Calculations on B on Si's site in 3C-SiC (space group F-43m) (in the growth that favours it most) with r2SCAN with HSE06 band edges yield an E_form at the VBM (q = 0) of 2.85 eV and an E_form at the VBM (q = -1) of 3.03 eV.
With r2SCAN with HSE06 band edges, we obtain for a vacant Rb site in O2RbSm (space group #166) (at the allowed chemical potentials that minimize its formation energy) (remark: further charges may be stable) an E_form at the VBM (q = 0) of 1.65 eV and an E_form at the VBM (q = -1) of 2.48 eV.
Calculations on interstitial Cl in Na3OCl (space group Pm-3m) (in the growth that favours it most) with r2SCAN with HSE06 band edges yield an E_form at the VBM (q = +1) of 2.29 eV, an E_form at the VBM (q = 0) of 3.77 eV and an E_form at the VBM (q = -1) of 4.01 eV.
With r2SCAN with HSE06 band edges, we obtain for Li replacing Zn in ordered ZnTe0.125Se0.875 (space group #216) (16e (0.62, 0.62, 0.62), under optimal growth conditions for forming this defect) an E_form at the VBM (q = +1) of 1.74 eV, an E_form at the VBM (q = 0) of 1.05 eV and an E_form at the VBM (q = -1) of 1.15 eV.
Calculations on Li replacing Sr in AlNbO8Sr4 (space group #14) (4e (0.21, 0.22, 0.55), under optimal growth conditions for forming this defect) with r2SCAN with HSE06 band edges (remark: further charges may be stable) yield an E_form at the VBM (q = +1) of 2.21 eV, an E_form at the VBM (q = 0) of 1.71 eV and an E_form at the VBM (q = -1) of 2.99 eV.
With r2SCAN+rVV10 with HSE06 band edges, we obtain for Mo at an interstitial site in 2H-Se2W (at the allowed chemical potentials that minimize its formation energy) (remark: further charges may be stable) an E_form at the VBM (q = +2) of 4.01 eV, an E_form at the VBM (q = +1) of 4.81 eV, an E_form at the VBM (q = 0) of 5.97 eV, an E_form at the VBM (q = -1) of 7.16 eV and an E_form at the VBM (q = -2) of 8.67 eV.
With r2SCAN with HSE06 band edges, we obtain for a vacant S site in ordered Cd0.8Zn0.2S (space group #160) (3a site, fractional coordinates 0, 0, 0.45, growth limit where the defect forms most readily) (remark: further charges may be stable) an E_form at the VBM (q = +2) of -1.46 eV and an E_form at the VBM (q = 0) of 1.67 eV.
With r2SCAN with HSE06 band edges, we obtain for La replacing Ba in BaCuFS (space group #129) (at the allowed chemical potentials that minimize its formation energy) (remark: further charges may be stable) an E_form at the VBM (q = +1) of -0.38 eV.
With r2SCAN with HSE06 band edges, we obtain for O vacancy in CaAl2O4 (space group P21/m) (site 2e at 0.64 0.25 0.07, in the growth that favours it most) (remark: further charges may be stable) an E_form at the VBM (q = +2) of -6.04 eV, an E_form at the VBM (q = +1) of -2.45 eV and an E_form at the VBM (q = 0) of 1.76 eV.
With r2SCAN+rVV10 with HSE06 band edges, we obtain for O on Se's site in GaSe (space group P-6m2) (site 2i at 2/3 1/3 0.15, in the growth that favours it most) an E_form at the VBM (q = 0) of 0.93 eV, an E_form at the VBM (q = -1) of 2.95 eV and an E_form at the VBM (q = -2) of 4.88 eV.
Calculations on Al on Zn's site in CdZnSe2 (space group I-42d) (in the growth that favours it most) with r2SCAN+rVV10 with HSE06 band edges yield an E_form at the VBM (q = +1) of -1.45 eV and an E_form at the VBM (q = 0) of 0.43 eV.
With r2SCAN with HSE06 band edges, we obtain for Mg replacing Li in ferroelectric LiNbO3 (space group #161) (at the allowed chemical potentials that minimize its formation energy) (remark: further charges may be stable) an E_form at the VBM (q = +1) of -3.94 eV.